Simulation summary

Formula  Space group  Case  Functional  Remark  Result
Al₄Si  I4/m  -  r2SCAN meta-GGA  -  distance between the nearest aluminum and silicon atoms 2.78 Å
LiKTe  P4/nmm  -  PBEsol+D3(BJ)  -  average electron effective mass 0.23 m_e
Rb2PdBr4Cl2  I4/mmm  -  r2SCAN+rVV10  -  number of electrons in occupied 3p states per Cl atom 5.5; VBM-referenced center of mass of the occupied Cl 3p partial DOS -2.11 eV
ZnAsF₇  Imma  -  r2SCAN meta-GGA  -  optical permittivity ε_opt 1.99; ionic dielectric constant 3.82; refractive index (RI) 1.41; double refraction 0.035; sub-gap reflectivity R 0.029; electronic dipole polarizability 7.51 Å³ per formula unit
Cd5SSe3Te  R3m  +1.2% uniaxial strain along [11-20]  PET-MAD-S 1.6 (machine-learned potential)  -  lowest zone-center optical phonon frequency (negative if imaginary) 23.54 cm⁻¹
AlBiTeO₆  P312  -  r2SCAN meta-GGA  -  size of the Al NMR quadrupolar coupling CQ 1.73 MHz; Al NQR frequency ν_NQR (highest line) 0.519 MHz; Vzz(Te) 3.12 ×10²¹ V/m²; EFG asymmetry (Te) 0.00; Vzz(O) 10.1 ×10²¹ V/m²; EFG asymmetry (O) 0.69
Ba3Sr2Ge2N6  C2/c  (100) surface  r2SCAN meta-GGA  -  E_vac − E_VBM 2.08 eV
BiTiBaNaO₆  F4̄3m  +1% isotropic strain within the (001) plane  HSE06 hybrid DFT  doubtful: two programs disagree under PBEsol  calculated Eg^dir 2.224 eV
NO3Br  P212121  electrons  HSE06+SOC  -  peak τ-scaled power factor σS²/τ at 300 K under the constraint abs(S) ≥ 100 μV K⁻¹ 33 ×10¹⁰ W/(m K² s)
NpRb₃S₄  P2/c  -  HSE06 hybrid DFT  -  calculated band gap 1.15 eV
FeTlSbF₆  P1  -  r2SCAN+U  -  distance to the convex hull 80 meV atom⁻¹; density 5.36 g/cm^3; E_form (SOC) -2.305 eV/atom
Zn₂LaBa  P4/mmm  -  r2SCAN meta-GGA  -  cell volume per atom 29.9 Å³/atom
SnWO₄ (tin tungstate)  P2₁/c  -  r2SCAN shifted to the HSE06 gap  -  refractive index extrapolated to infinite wavelength 2.32; optical permittivity ε_opt 5.40; n(589 nm) 2.46; double refraction at long wavelengths 0.130; Δn at 589 nm 0.177; Abbe's number 12
K2SO4  Pnma  -  revTPSS  -  elastic modulus C33 43.4 GPa; elastic modulus C44 8.6 GPa; elastic modulus C66 16.8 GPa
w-boron nitride  -  substitutional silicon impurity at the nitrogen site (Si_N), in the growth environment that most promotes this defect  r2SCAN with HSE06 band edges  further charges may be stable  defect formation energy of the 0 charge state for EF at the valence band edge 9.75 eV; defect formation energy of the -1 charge state for EF at the valence band edge 12.72 eV
columbite manganese niobate  -  -  PBEsol+U  -  optical permittivity ε_opt 5.62; lowest zone-centre optical mode frequency 66 cm⁻¹; highest optical phonon frequency for q → 0 including the nonanalytic term 857 cm⁻¹; static birefringence 1.35; wavenumber of the lowest infrared-active vibration 125 cm⁻¹